First-principles data

Q: What does DFT (r2SCAN) give for Ga₄La₅Zn (space group No. 123)?
A: The wavelength (dip in reflectance) is 630 nm and the reflectance (dip in reflectance) is 58 %.

Q: What does DFT (r2SCAN) give for PtSi (platinum silicide) (space group No. 129)?
A: The wavelength (dip in reflectance) is 450 nm and the reflectance (dip in reflectance) is 43 %.

Task: estimate the DFT (r2SCAN) result for MgNiRh₂ (space group No. 119).
Answer: wavelength (dip in reflectance) 630 nm and reflectance (dip in reflectance) 65 %

Q: What does r²SCAN+rVV10 give for Mg6IrBi2 (space group Immm)?
A: The wavelength (dip in reflectance) is 660 nm and the reflectance (dip in reflectance) is 29 %.

Task: estimate the DFT (r2SCAN) result for Al₇Rh₅Sc₆ (space group No. 193).
Answer: wavelength (dip in reflectance) 430 nm and reflectance (dip in reflectance) 44 %

Task: estimate the r²SCAN+rVV10 result for BaAgBi (space group P-6m2).
Answer: wavelength (dip in reflectance) 450 nm and reflectance (dip in reflectance) 38 %

Task: estimate the DFT (r2SCAN) result for N₃Sc₂Ti (space group No. 139).
Answer: wavelength (dip in reflectance) 660 nm and reflectance (dip in reflectance) 10 %

Q: What does DFT (r2SCAN) give for Ge₂Ir (space group No. 64)?
A: The wavelength (dip in reflectance) is 440 nm and the reflectance (dip in reflectance) is 41 %.